Calculated properties

At the r2SCAN level, CaAuIn5 (space group P4/mmm) shows a formation energy from the elements of -0.35 eV per atom.

At the r2SCAN+rVV10 level, ZnPt2Te2 (space group R-3m) shows a formation energy from the elements of -0.30 eV per atom.